Computed values

Compound, Space group, Method, Result
Zr2Os3Sb2, R3m, DFT-r2SCAN, unit-cell volume (hexagonal axes) 392.1 Å³; number of formula units Z 3; volume per atom 18.67 Å³
TaNi2Zn3, P4/mmm, DFT-r2SCAN, unit-cell volume (6 atoms) 77.69 Å³
SiPN3, P21, DFT-r2SCAN, unit cell volume 112.1 Å³; number of atoms in the cell 10
YWO4Br, C2/m, DFT-r2SCAN, cell volume V 501.2 Å³; number of formula units Z 4
beta-CuNb2O6, -, r2SCAN+U, unit-cell volume (36 atoms) 407.5 Å³; volume per atom 11.32 Å³
TaSi2, Pnma, DFT (LDA), volume of the conventional unit cell 177.5 Å³; number of atoms in the cell 12
SrNi2Ga2, I4/mmm, r2SCAN+rVV10, unit cell volume 178.7 Å³; number of formula units Z 2; volume per atom 17.87 Å³
ordered Hf0.5Ti0.5O2, Cmmm, BEEF-vdW, volume of the unit cell 141.1 Å³; number of atoms in the cell 12
KYAu10, P6/mmm, PET-OMAD-S (machine-learned potential), unit cell volume (12 atoms) 241.3 Å³; volume per atom 20.11 Å³
Cd2HgS2Te, Imm2, Stillinger-Weber (force field), unit-cell volume 330.5 Å³; number of formula units Z 2
Ca3AgO4, Cmmm, DFT-r2SCAN, unit-cell volume 216.6 Å³; number of formula units Z 2
wurtzite AlAs, P63mc, DFT-PBE, conventional cell volume (4 atoms) 94.34 Å³
Sr3B2N4, Cmmm, DFT-r2SCAN, unit cell volume (Z = 6) 893.7 Å³
Y3P2Se, C2/m, DFT-r2SCAN, unit cell volume (24 atoms) 557.3 Å³; volume per atom 23.22 Å³
WTiMoS6, P3m1, r2SCAN+rVV10, unit cell volume (9 atoms) 165.2 Å³
SiSe2, Fdd2, DFT (LDA), volume of the conventional unit cell (Z = 24) 1868 Å³; volume per atom 25.95 Å³
Ru2Si3, P63/mmc, DFT-PBEsol, volume of the unit cell (10 atoms) 146.0 Å³
SrAuIn3, Fmm2, DFT-r2SCAN, unit cell volume 527.7 Å³; number of atoms in the cell 20
Pt4NiCu3, P4/mmm, DFT-PBEsol, volume of the unit cell (8 atoms) 105.3 Å³
B5N4P, I-4m2, DFT-r2SCAN, unit cell volume 138.2 Å³; number of formula units Z 2
YGa6AlN8, P-42m, WC, volume of the conventional unit cell 194.1 Å³; number of formula units Z 1
Zn6Te5S, P31m, DFT-r2SCAN, unit cell volume (Z = 1) 322.5 Å³; volume per atom 26.87 Å³
LiTaO3, Cmmm, DFT-r2SCAN, unit cell volume 256.1 Å³; number of formula units Z 4
Ra2Pt2Ag, Immm, DFT-PBEsol, volume of the conventional unit cell 265.9 Å³; number of formula units Z 2
SrSnWO6, P312, PET-OMat-S (machine-learned potential), unit-cell volume (9 atoms) 136.3 Å³
Rb4Mg3NiF12, Cmmm, PBE+U, unit cell volume 561.2 Å³; number of atoms in the cell 40
Li3ZnAl2, I41/amd, DFT-r2SCAN, unit cell volume (Z = 4) 362.4 Å³
Si2N2O, Imm2, SevenNet-l3i5 (machine-learned potential), volume of the unit cell (Z = 2) 122.8 Å³; volume per atom 12.28 Å³
NaCuTe, F-43m, DFT-PBE, conventional cell volume (12 atoms) 268.6 Å³
Ra2Pt2SiP, P21, DFT-r2SCAN, unit cell volume 303.0 Å³; number of formula units Z 2; volume per atom 25.25 Å³
YPd2Be2, I4/mmm, DFT-r2SCAN, volume of the unit cell (Z = 2) 150.8 Å³
Al2Sn4O11, P-1, SevenNet-0+D3(BJ) (machine-learned potential), unit cell volume (17 atoms) 216.2 Å³